According to r2SCAN meta-GGA, Ag3BiSe4 [C2/m] has an E above hull of 28 meV atom⁻¹, an E_coh of 2.81 eV/atom, a density of states at the Fermi energy of 0.36 per eV per atom, a γ_band of 6.72 mJ/(mol K²), a mass per unit volume of 7.57 g cm⁻³ and a DFT+SOC formation energy of -0.157 eV/atom. At the r2SCAN meta-GGA level, Rh6IrPt5 [Immm] shows an E above hull of 16 meV atom⁻¹, an E_coh of 5.70 eV/atom, a density of states at the Fermi energy of 1.48 per eV per atom, a γ_band of 42.0 mJ/(mol K²), a mass per unit volume of 17.16 g cm⁻³ and a DFT+SOC formation energy of -0.032 eV/atom. At the r2SCAN meta-GGA level, MgNbAu2 [P4/mmm] shows an E above hull of 77 meV atom⁻¹, an E_coh of 4.07 eV/atom, a density of states at the Fermi energy of 0.66 per eV per atom, a γ_band of 6.24 mJ/(mol K²), a mass per unit volume of 12.21 g cm⁻³ and a DFT+SOC formation energy of -0.351 eV/atom. At the r2SCAN meta-GGA level, Ni3Rh3Ga2 [Pmmm] shows an E above hull of 83 meV atom⁻¹, an E_coh of 4.82 eV/atom, a density of states at the Fermi energy of 0.67 per eV per atom, a γ_band of 12.56 mJ/(mol K²) and a mass per unit volume of 10.31 g cm⁻³. At the r2SCAN meta-GGA level, FeCoP4 [P2/m] shows an E above hull of 33 meV atom⁻¹, an E_coh of 4.28 eV/atom, a density of states at the Fermi energy of 0.13 per eV per atom, a γ_band of 1.80 mJ/(mol K²) and a mass per unit volume of 5.15 g cm⁻³. According to r2SCAN meta-GGA, Li5MgAu6 [P2/m] has an E above hull of 3 meV atom⁻¹, an E_coh of 3.06 eV/atom, a density of states at the Fermi energy of 0.24 per eV per atom, a γ_band of 6.8 mJ/(mol K²), a mass per unit volume of 11.24 g cm⁻³ and a DFT+SOC formation energy of -0.542 eV/atom. According to r2SCAN meta-GGA, SrRh2SnP [P4/nmm] has an E above hull of 65 meV atom⁻¹, an E_coh of 4.69 eV/atom, a density of states at the Fermi energy of 0.61 per eV per atom, a γ_band of 7.25 mJ/(mol K²), a mass per unit volume of 7.73 g cm⁻³ and a DFT+SOC formation energy of -0.828 eV/atom. According to r2SCAN meta-GGA, CoRh2Pt8 [C2/m] has an E above hull of 7 meV atom⁻¹, an E_coh of 5.61 eV/atom, a density of states at the Fermi energy of 1.17 per eV per atom, a γ_band of 30.2 mJ/(mol K²), a mass per unit volume of 18.67 g cm⁻³ and a DFT+SOC formation energy of -0.056 eV/atom.